LaIr$_{2}$Zn$_{5}$ (#71) / DFT-r2SCAN / La 5d contribution to N(E$_{F}$) in states per eV per La atom: 0.52 / La 4f contribution to N(E$_{F}$) in states per eV per La atom: 0.089 / Ir 5d contribution to N(E$_{F}$) in states per eV per Ir atom: 0.33 / Zn 3d contribution to N(E$_{F}$) in states per eV per Zn atom: 0.008
YNi$_{4}$Pd (#216) / DFT-r2SCAN / Y 4d contribution to N(E$_{F}$) in states per eV per Y atom: 0.59 / Ni 3d contribution to N(E$_{F}$) in states per eV per Ni atom: 0.98 / Pd 4d contribution to N(E$_{F}$) in states per eV per Pd atom: 0.55
TlAc$_{4}$I$_{5}$ (#12) / r²SCAN+rVV10 / Tl 6s contribution to N(E$_{F}$) in states per eV per Tl atom: 0.002 / Tl 6p contribution to N(E$_{F}$) in states per eV per Tl atom: 0.14 / Ac 6d contribution to N(E$_{F}$) in states per eV per Ac atom: 1.03 / Ac 5f contribution to N(E$_{F}$) in states per eV per Ac atom: 0.072 / I 5p contribution to N(E$_{F}$) in states per eV per I atom: 0.057
NbPdTe$_{2}$ (#14) / r²SCAN+rVV10 / Pd 4d contribution to N(E$_{F}$) in states per eV per Pd atom: 0.18 / Nb 4d contribution to N(E$_{F}$) in states per eV per Nb atom: 0.84 / Te 5s contribution to N(E$_{F}$) in states per eV per Te atom: 0.006 / Te 5p contribution to N(E$_{F}$) in states per eV per Te atom: 0.16
LuMgAu$_{2}$ (#225) / DFT-r2SCAN / Lu 5d contribution to N(E$_{F}$) in states per eV per Lu atom: 0.84 / Lu 4f contribution to N(E$_{F}$) in states per eV per Lu atom: 0.001 / Au 5d contribution to N(E$_{F}$) in states per eV per Au atom: 0.071
CaMg2Rh2 (P4/mbm) / DFT-r2SCAN / Ca 3d contribution to N(E$_{F}$) in states per eV per Ca atom: 0.19 / Rh 4d contribution to N(E$_{F}$) in states per eV per Rh atom: 0.31
MnPt2Cu (P4/mmm) / DFT-r2SCAN / Mn 3d contribution to N(E$_{F}$) in states per eV per Mn atom: 0.23 / Pt 5d contribution to N(E$_{F}$) in states per eV per Pt atom: 0.32 / Cu 3d contribution to N(E$_{F}$) in states per eV per Cu atom: 0.12
BaZnGa3 (I-4m2) / DFT-r2SCAN / Ba 5d contribution to N(E$_{F}$) in states per eV per Ba atom: 0.36 / Zn 3d contribution to N(E$_{F}$) in states per eV per Zn atom: 0.013 / Ga 4s contribution to N(E$_{F}$) in states per eV per Ga atom: 0.027 / Ga 4p contribution to N(E$_{F}$) in states per eV per Ga atom: 0.34